FPdSe2 (C222_1), +2% uniaxial deformation along [100] / PBEsol / lowest zone-centre optic mode frequency (negative when imaginary): 57.07 cm-1
FeSi2 (Fm-3m), +2.4% biaxial strain in the (001) plane / HSE06 / lowest zone-centre optic mode frequency (negative when imaginary): 260.1 cm-1
Cd6ZnSe7 (R3m) / Stillinger-Weber (force field) / lowest zone-centre optic mode frequency (negative when imaginary): 27.94 cm-1
AuNiPb2 (P-3m1), biaxially strained by -3.6% in the (10-10) plane / PBEsol / lowest zone-centre optic mode frequency (negative when imaginary): 71.45 cm-1
MoCrN (P4/nmm) / HSE12s / lowest zone-centre optic mode frequency (negative when imaginary): 132.9 cm-1
SrZnO2 (R-3m), at 3 GPa / r2SCAN / lowest zone-centre optic mode frequency (negative when imaginary): 118.6 cm-1
AsMgNaO4 (I-4), under an applied pressure of 10 GPa / PBEsol / lowest zone-centre optic mode frequency (negative when imaginary): 160.7 cm-1 / average high-frequency dielectric constant: 2.700 / zero-frequency electronic refractive index (directional average): 1.643 / optical anisotropy Δn (ne − no): -0.029
S2Se4Ti3 (P-3m1) / r2SCAN+rVV10 / lowest zone-centre optic mode frequency (negative when imaginary): 24.89 cm-1
Co3Rh (Pm-3m) / PET-OMat-S (machine-learned potential) / lowest zone-centre optic mode frequency (negative when imaginary): 125.5 cm-1
FeInSc2 (P4/mmm) / PET-OMat-S (machine-learned potential) / lowest zone-centre optic mode frequency (negative when imaginary): 118.1 cm-1
MoSe2 (R-3m) / r2SCAN+rVV10 / lowest zone-centre optic mode frequency (negative when imaginary): 158.8 cm-1
PSiTa2 (P4mm) / HSE06 / lowest zone-centre optic mode frequency (negative when imaginary): 79.66 cm-1
Al2LuO6Sc (P-3m1) / SevenNet-l3i5+D3(BJ) (machine-learned potential) / lowest zone-centre optic mode frequency (negative when imaginary): 104.1 cm-1
Si6TiVW (P2) / PET-OMAD-S (machine-learned potential) / lowest zone-centre optic mode frequency (negative when imaginary): 143.4 cm-1
FeGaGe (F-43m) / r2SCAN / lowest zone-centre optic mode frequency (negative when imaginary): 183.6 cm-1
In3Al2N2As3 (R3m) / r2SCAN / lowest zone-centre optic mode frequency (negative when imaginary): 33.12 cm-1
EuIr2Ti2 (I4/mmm) / HSE06 / lowest zone-centre optic mode frequency (negative when imaginary): 92.50 cm-1
Ca3PIBr2 (P4/mmm), on the lattice of Ca3AsIBr2 / r2SCAN / lowest zone-centre optic mode frequency (negative when imaginary): 17.13 cm-1 / average high-frequency dielectric constant: 4.642 / zero-frequency electronic refractive index (directional average): 2.155
NW2 (P6_3/mmc), +4.5% (10-10) biaxial strain, out-of-plane dimension fixed / r2SCAN / lowest zone-centre optic mode frequency (negative when imaginary): 43.14 cm-1
ScIn3N4 (P-43m) / PBEsol / lowest zone-centre optic mode frequency (negative when imaginary): 113.5 cm-1
Ga4In2PSb5 (P3m1), -2.4% biaxial strain in the (11-20) plane / PBEsol / lowest zone-centre optic mode frequency (negative when imaginary): 21.28 cm-1
AsGaInSb (P3m1) / PET-MAD-S 1.6 (machine-learned potential) / lowest zone-centre optic mode frequency (negative when imaginary): 26.63 cm-1
Ag2S2Se2SnZn (Fmm2) / r2SCAN / lowest zone-centre optic mode frequency (negative when imaginary): 35.44 cm-1
At4Cl3FSr4 (I-42m) / HSE06+D3 / lowest zone-centre optic mode frequency (negative when imaginary): -31.78 cm-1
double perovskite AlNbO6Sr2 / SOGGA / lowest zone-centre optic mode frequency (negative when imaginary): -28.27 cm-1
CHf4N (Cmmm) / PET-OMAD-S (machine-learned potential) / lowest zone-centre optic mode frequency (negative when imaginary): -62.39 cm-1
WIrCuAl3 (P2/m) / PBEsol / lowest zone-centre optic mode frequency (negative when imaginary): 94.86 cm-1
alpha-N (Pa-3), under an applied pressure of 1.5 GPa / rev-vdW-DF2 (remark: doubtful: the result may have an error that comes from the set-up or the analysis) / lowest zone-centre optic mode frequency (negative when imaginary): -56.12 cm-1
β-As2Te3 (R-3m) / BEEF-vdW / lowest zone-centre optic mode frequency (negative when imaginary): -37.01 cm-1
InGa5P3Sb3 (P3m1), on the lattice of InAl5P3Sb3 / r2SCAN / lowest zone-centre optic mode frequency (negative when imaginary): 29.42 cm-1
Al3InP2Sb2 (R3m), +1.5% (0001) biaxial strain, out-of-plane dimension fixed / r2SCAN / lowest zone-centre optic mode frequency (negative when imaginary): 46.27 cm-1
Ba2O6RuSc (Fm-3m) / r2SCAN (remark: not the ground state) / lowest zone-centre optic mode frequency (negative when imaginary): 121.2 cm-1